Calculated properties

* OsAsP (Pmn2$_1$, #31): r2SCAN, harmonic, at constant volume lattice specific heat at 298 K in the harmonic approximation (r2SCAN) 65.4 J/(mol K)
* K$_2$Pb$_2$Ge$_2$O$_7$ (P-3, #147): r2SCAN meta-GGA isochoric heat capacity C$_V$ at T = 50 K 87 J/(mol K), isochoric heat capacity C$_V$ at T = 100 K 155 J/(mol K), isochoric heat capacity C$_V$ at T = 200 K 225 J/(mol K), isochoric heat capacity C$_V$ at T = 298 K 261 J/(mol K), isochoric heat capacity C$_V$ at T = 600 K 303 J/(mol K), isochoric heat capacity C$_V$ at T = 1000 K 316 J/(mol K)
* Fe$_6$ZrGe$_4$ (R-3m, #166), (0001) facet, 13.1 Å thick: PBEsol+DMFT (remark: not the ground state) electronic specific heat coefficient 348.0 mJ/(mol K²)
* LaEuPd$_2$ (Amm2, #38): r2SCAN meta-GGA ΔE$_{hull}$ 0.0 meV atom⁻¹, cohesion energy 4.36 eV/atom, total DOS at the Fermi energy 0.75 per eV per atom, unrenormalized Sommerfeld coefficient γ$_0$ 7.08 mJ/(mol K²), mass density 8.29 g cm⁻³
* Ta$_5$Ni$_4$P$_4$ (I4/m, #87): r2SCAN meta-GGA equilibrium volume at 300 K 13.29 Å³/atom, ρ(300 K) 12.14 g cm⁻³, B$_{static}$ 241 GPa, modulus of hydrostatic compression at a temperature of 0 K 237 GPa, modulus of hydrostatic compression at a temperature of 300 K 232 GPa, C$_p$(300 K) 296 J/(mol K)
* Cs$_3$ThNp$_2$Se$_6$ (C2/m, #12): r2SCAN+rVV10 ΔE$_{hull}$ 4 meV atom⁻¹, cohesion energy 4.69 eV/atom, total DOS at the Fermi energy 0.33 per eV per atom, unrenormalized Sommerfeld coefficient γ$_0$ 9.2 mJ/(mol K²), mass density 6.51 g cm⁻³, formation energy E$_f$ calculated with spin–orbit coupling (SOC) -1.765 eV/atom
* Hf$_2$CrMn$_3$ (R-3m, #166), uniaxially strained by +1.5% along [1-100]: PBEsol+DMFT electronic specific heat coefficient 57.396 mJ/(mol K²)
* CrIr4 (I4/m): r2SCAN meta-GGA ΔE$_{hull}$ 58 meV atom⁻¹, cohesion energy 6.54 eV/atom, total DOS at the Fermi energy 0.80 per eV per atom, unrenormalized Sommerfeld coefficient γ$_0$ 9.45 mJ/(mol K²), mass density 19.56 g cm⁻³, formation energy E$_f$ calculated with spin–orbit coupling (SOC) -0.154 eV/atom